Computed values

Crystal	Space group	Functional	Pressure coefficient of the mean refractive index [10⁻³ per GPa]	Largest stress-optical coefficient [per TPa]	Largest longitudinal-mode acousto-optic figure of merit [10⁻¹⁵ s³/kg]	Largest Brillouin scattering figure of merit n⁷p²/ρv [10⁻⁹ m² s/kg]
CdSc2S4	Fd-3m	DFT (r2SCAN)	5.63	10.44	2.65	229.8
RbSCN	Cm	r²SCAN+rVV10	42.76	60.1	46.14	1726.5
Tl2TiO3	Pnma	r²SCAN+rVV10	44.72	34.96	146.98	2254
ScBi2O4Br	P4/mmm	DFT (r2SCAN)	9.14	15.1	14.7	426.2